MS2 gives MnFeAu4Zn2 [P4/mmm] a density of states N(E) averaged over approximately EF ± 0.4 eV of 0.427 states/eV per atom, a spin polarization near EF of -33.87 % and a largest on-site spin moment of 3.859 Bohr magnetons.

AM05 gives orthorhombic HfCu3Se2S2 [Cmm2, no. 35] a density of states N(E) averaged over approximately EF ± 0.4 eV of 0.686 states/eV per atom and a mixing enthalpy with respect to P-43m HfCu3S4 and P-43m HfCu3Se4 of -4.563 meV atom⁻¹.

hybrid DFT (HSE06) gives a neutral nitrogen monovacancy (site 1 of 3) in hexagonal ZrNb2N3 [P-6m2, no. 187] (48-atom supercell) a density of states N(E) averaged over approximately EF ± 0.4 eV of 0.257 states/eV per atom.

DFT (r2SCAN) gives a neutral zirconium-on-nickel antisite defect in tetragonal ZrNiGe2 [P4/nmm, no. 129] (32-atom supercell) a density of states N(E) averaged over approximately EF ± 0.4 eV of 0.511 states/eV per atom.

DFT (r2SCAN) gives tetragonal SrMg2SnGe [I4mm, no. 107] (3/3 superlattice) a density of states N(E) averaged over approximately EF ± 0.4 eV of 0.306 states/eV per atom.

r2SCAN+D3(BJ) gives LaCl [C2/m] a density of states N(E) averaged over approximately EF ± 0.4 eV of 0.789 states/eV per atom.

DFT (PBEsol) predicts that Pr2Mn4Si3Ge [Amm2] (remark: doubtful) has a density of states N(E) averaged over approximately EF ± 0.4 eV of 1.656 states/eV per atom, a spin polarization near EF of 53.29 % and a largest on-site spin moment of 1.702 Bohr magnetons.

OFR2 gives Ru3GeSi2 [P4/mmm] a density of states N(E) averaged over approximately EF ± 0.4 eV of 0.171 states/eV per atom.

DFT-LDA gives RhPtNi2Ge2 [P4mm] a density of states N(E) averaged over approximately EF ± 0.4 eV of 0.522 states/eV per atom.

r2SCAN+rVV10 gives tetragonal LiMnPt2Sn2 [P-4m2, no. 115] a density of states N(E) averaged over approximately EF ± 0.4 eV of 0.482 states/eV per atom, a spin polarization near EF of -12.50 %, a largest on-site spin moment of 4.152 Bohr magnetons and a mixing enthalpy with respect to F-43m LiPtSn and F-43m MnPtSn of 4.424 meV atom⁻¹.

AM05 gives La3Ni2Au2 [C2/m] a density of states N(E) averaged over approximately EF ± 0.4 eV of 0.741 states/eV per atom.

r2SCAN+SOC gives hexagonal ordered W0.5Mo0.5C [P-6, no. 174] a density of states N(E) averaged over approximately EF ± 0.4 eV of 0.206 states/eV per atom.